Calculated properties

r²SCAN run on SrPd2Au3 [P6/mmm] finished: electrons per atom (filled shells, Pd 4d) = 9.6, band centre from the Fermi level (filled shells, Pd 4d) = -2.15 eV, electrons per atom (filled shells, Au 5d) = 9.7, band centre from the Fermi level (filled shells, Au 5d) = -4.36 eV
r²SCAN run on CsHf2P3O12 [R-3c] finished: electrons per atom (filled shells, O 2p) = 5.0, band centre from the valence band top (filled shells, O 2p) = -2.59 eV
r²SCAN run on Ag5Cu2 [C2/m] finished: electrons per atom (filled shells, Cu 3d) = 9.8, band centre from the Fermi level (filled shells, Cu 3d) = -2.60 eV, electrons per atom (filled shells, Ag 4d) = 9.9, band centre from the Fermi level (filled shells, Ag 4d) = -4.89 eV
r²SCAN run on Pd4Ca4Si3 [C2/c] finished: electrons per atom (filled shells, Pd 4d) = 9.4, band centre from the Fermi level (filled shells, Pd 4d) = -3.62 eV, electrons per atom (filled shells, Si 3p) = 3.5, band centre from the Fermi level (filled shells, Si 3p) = -2.76 eV
r2SCAN+rVV10 run on Hf3Ba2S8 [C2/m] finished: electrons per atom (filled shells, Ba 5p) = 6.0, band centre from the valence band top (filled shells, Ba 5p) = -11.92 eV, electrons per atom (filled shells, Hf 5d) = 2.6, electrons per atom (filled shells, S 3p) = 4.9, band centre from the valence band top (filled shells, S 3p) = -1.94 eV
r2SCAN+rVV10 run on C6H5AgN2O2S [P21/c] finished: electrons per atom (filled shells, Ag 4d) = 9.9, band centre from the valence band top (filled shells, Ag 4d) = -2.23 eV, electrons per atom (filled shells, C 2p) = 2.4, band centre from the valence band top (filled shells, C 2p) = -5.62 eV, electrons per atom (filled shells, O 2p) = 4.7, band centre from the valence band top (filled shells, O 2p) = -3.15 eV
r²SCAN run on Am3Al4LaO12 [C2] finished: electrons per atom (filled shells, Am 6d) = 1.1, band centre from the valence band top (filled shells, Am 6d) = -4.62 eV, electrons per atom (filled shells, Am 5f) = 6.2, band centre from the valence band top (filled shells, Am 5f) = -0.96 eV, electrons per atom (filled shells, O 2p) = 5.0, band centre from the valence band top (filled shells, O 2p) = -4.11 eV
r²SCAN run on GaMn12Y2Ge11 [P6mm] finished: electrons per atom (filled shells, Ga 4p) = 2.3, band centre from the Fermi level (filled shells, Ga 4p) = -2.96 eV, electrons per atom (filled shells, Ge 4s) = 1.4, band centre from the Fermi level (filled shells, Ge 4s) = -8.93 eV, electrons per atom (filled shells, Ge 4p) = 3.0, band centre from the Fermi level (filled shells, Ge 4p) = -3.46 eV